Computed values

Compound & Functional & Remark & Result \\
\hline
IrO2(100) [P4_2/mnm]/W2C(101) [Pbcn] interface & r²SCAN+rVV10 & - & ideal work of separation 4.16 J/m²; minimum atom–atom distance between film and substrate 1.95 Å; ΔΦ (IrO2 relative to W2C) 1.90 eV \\
HfSi2(010) [Cmcm]/Sc2Si2O7(110) [C2/m] interface & r²SCAN+rVV10 & this method failed a lab check: work of separation & ideal work of separation 1.45 J/m² \\
I4/mmm MoSi2(001) on F-43m SiC(110) & r²SCAN+rVV10 & this method failed a lab check: work of separation & ideal work of separation 3.26 J/m² \\
Mg2NF(101) [I4_1/amd]/MgGeAs2(110) [I-42d] interface, lattice match 2 & r²SCAN+rVV10 & - & ideal work of separation 1.09 J/m²; minimum atom–atom distance between film and substrate 1.98 Å; interfacial dipole shift -2.66 eV \\
Pm-3m ErMg(100) on P63mc InN(11-20) & r²SCAN+rVV10 & this method failed a lab check: work of separation & ideal work of separation 3.55 J/m² \\
CaI2(0001) [P-3m1]/Ca4As2O(101) [I4/mmm] interface & r²SCAN+rVV10 & - & ideal work of separation 0.410 J/m²; minimum atom–atom distance between film and substrate 2.87 Å; interfacial dipole shift 0.817 eV \\
Cd(0001) on Ti2N(101) (anti-rutile structure) & r²SCAN+rVV10 & - & ideal work of separation 2.15 J/m²; work of adhesion (capped at twice the metal surface energy) 0.919 J/m²; contact angle 0 deg; vertical distance across the interface 1.95 Å \\
MoO3(100) [Pnma]/HgCdTe2(100) [P-4m2] [zincblende (110)] interface & r²SCAN+rVV10 & - & ideal work of separation 0.182 J/m²; minimum atom–atom distance between film and substrate 2.91 Å; interfacial dipole shift 1.12 eV \\
CaWO4(001) [I4_1/a]/Bi12SiO20(100) [I23] interface & r²SCAN+rVV10 & - & ideal work of separation 0.76 J/m²; minimum atom–atom distance between film and substrate 2.21 Å; interfacial dipole shift 1.15 eV \\
AlSb(110) [F-43m]/GeTe(100) [Fm-3m] interface & r²SCAN+rVV10 & - & ideal work of separation 0.66 J/m²; minimum atom–atom distance between film and substrate 2.69 Å; interfacial dipole shift 0.33 eV \\
PbSe(111) [Fm-3m]/YOF(0001) [R-3m] interface & r²SCAN+rVV10 & - & ideal work of separation 0.195 J/m²; minimum atom–atom distance between film and substrate 2.85 Å; interfacial dipole shift 0.102 eV \\
P63/mmc WSe2(0001) on R-3m Bi2Se3(0001) & r²SCAN+rVV10 & - & ideal work of separation 0.28 J/m²; minimum atom–atom distance between film and substrate 3.48 Å \\
Pb(111)/HfO2(110) (polar orthorhombic hafnia type) & r²SCAN+rVV10 & this method failed a lab check: a work of adhesion's change between two substrates & ideal work of separation 0.720 J/m²; work of adhesion (capped at twice the metal surface energy) 0.719 J/m²; contact angle 57.0 deg \\
TiN(100) [Fm-3m]/K2O(111) [Fm-3m] interface & r²SCAN+rVV10 & this method failed a lab check: work of separation & ideal work of separation 0.324 J/m² \\
Fm-3m CaF2(110) on Fm-3m KF(100), fit 2 & r²SCAN+rVV10 & - & ideal work of separation 0.431 J/m²; minimum atom–atom distance between film and substrate 2.28 Å; interfacial dipole shift 0.477 eV \\
W(110)/α-MoB-structured MoB(110) & r²SCAN+rVV10 & - & ideal work of separation 4.64 J/m²; work of adhesion (capped at twice the metal surface energy) 4.64 J/m²; contact angle 79 deg; vertical distance across the interface 1.78 Å \\